Simulation summary

MoSn2 [P6222] was studied in DFT (PBEsol), where its unit cell volume equals 171.5 Å³, its number of formula units Z equals 3 and its volume per atom equals 19.06 Å³.

rhombohedral CoNiSi$_4$ [#166] was studied in r2SCAN meta-GGA, where its unit cell volume (hexagonal axes) equals 227.7 Å³, its number of formula units Z equals 3 and its volume per atom equals 12.65 Å³.

rhombohedral Ga$_2$SeS [#160] was studied in DFT (PBEsol), where its unit cell volume (hexagonal axes) equals 232.4 Å³ and its number of formula units Z equals 3.

Within HSE12s, Ni6Cu2Zn [Fmmm] (remark: doubtful: it relaxed to a cell whose proportions differ from the given one's by over 8%) is found to have a unit cell volume (36 atoms) of 457.0 Å³.

trigonal Mg$_8$Ni$_3$CdSb$_3$Te$_6$ [#156] was studied in r2SCAN meta-GGA, where its unit cell volume equals 487.4 Å³ and its number of formula units Z equals 1.

Within HSE06 hybrid DFT, orthorhombic CsCrCl$_3$ [#63] is found to have a unit cell volume (20 atoms) of 595.6 Å³.

Within DFT-LDA, rhombohedral BaCaTe$_2$ [#166] is found to have a unit cell volume (hexagonal axes) of 421.4 Å³, a number of formula units Z of 3 and a volume per atom of 35.11 Å³.

tetragonal Zn$_2$GeS$_4$ [#121] was studied in r2SCAN meta-GGA, where its unit cell volume (Z = 2) equals 297.4 Å³.

tetragonal MgIr$_4$Zn$_3$ [#123] was studied in r2SCAN meta-GGA, where its unit cell volume equals 110.3 Å³ and its number of formula units Z equals 1.

Within r2SCAN meta-GGA, Hf2CoNi3Si4 [Cm] is found to have a unit cell volume (Z = 2) of 265.0 Å³.

hexagonal AlBN$_2$ [#187] was studied in DFT-LDA, where its unit cell volume (Z = 1) equals 47.33 Å³.

Within r2SCAN meta-GGA, monoclinic Rh$_2$Al$_8$Si [#12] is found to have a unit cell volume of 334.8 Å³ and a number of atoms in the cell of 22.